{"compound": "LaTeF", "space_group": "P4/nmm, tetragonal", "method": "r2SCAN+rVV10", "unit cell volume [Å³]": 140.0, "number of atoms in the cell": 6}
{"compound": "BaEuH2Cl2", "space_group": "Imma", "method": "vdW-DF2", "unit cell volume (Z = 4) [Å³]": 537.3}
{"compound": "Hf4TeSe3", "space_group": "C2, monoclinic", "method": "PET-OMat-S (machine-learned potential)", "unit cell volume [Å³]": 329.3, "number of formula units Z": 2}
{"compound": "4Hb-TaS2", "method": "r2SCAN+rVV10", "unit cell volume [Å³]": 232.1, "number of formula units Z": 4}
{"compound": "NbTiMo2Si8", "space_group": "Pm, monoclinic", "method": "PET-OMAD-S (machine-learned potential)", "unit cell volume [Å³]": 166.6, "number of atoms in the cell": 12}
{"compound": "TiGeSi", "space_group": "F222, orthorhombic", "method": "PBE", "unit cell volume [Å³]": 364.0, "number of atoms in the cell": 24, "volume per atom [Å³]": 15.17}
{"compound": "LaNiSn", "space_group": "P-62m, hexagonal", "method": "vdW-DF2", "unit cell volume [Å³]": 221.6, "number of atoms in the cell": 9}
{"compound": "PtI2", "space_group": "P21/c", "method": "r2SCAN+D4", "unit cell volume (6 atoms) [Å³]": 194.3, "volume per atom [Å³]": 32.38}
{"compound": "monoclinic NaSbS2", "space_group": "C2/c", "method": "PBEsol", "unit cell volume [Å³]": 370.7, "number of atoms in the cell": 16, "volume per atom [Å³]": 23.17}
{"compound": "ordered Si0.5Ge0.125Sn0.375", "space_group": "P2, monoclinic", "method": "GFN1-xTB (tight binding)", "unit cell volume (8 atoms) [Å³]": 198.3}
{"compound": "wurtzite MgTe", "space_group": "P63mc", "method": "PET-MAD-S 1.6 (machine-learned potential)", "unit cell volume [Å³]": 135.3, "number of formula units Z": 2}
{"compound": "Th5Os2", "space_group": "C2/c", "method": "r2SCAN+rVV10", "unit cell volume (Z = 4) [Å³]": 781.2}
{"compound": "fergusonite LaNbO4", "space_group": "C2/c, monoclinic", "method": "PBEsol", "unit cell volume (24 atoms) [Å³]": 325.9}
{"compound": "FeCu2Zn4", "space_group": "I4/mmm, tetragonal", "method": "PET-OMat-S (machine-learned potential)", "unit cell volume [Å³]": 200.4, "number of atoms in the cell": 14}
{"compound": "Cs2YbBr3Cl", "space_group": "Immm", "method": "HSE06", "unit cell volume (Z = 2) [Å³]": 555.4}
{"compound": "Sc2MnFe3", "space_group": "R-3m, rhombohedral", "method": "r²SCAN", "unit cell volume (hexagonal axes) [Å³]": 268.6, "number of atoms in the cell": 18}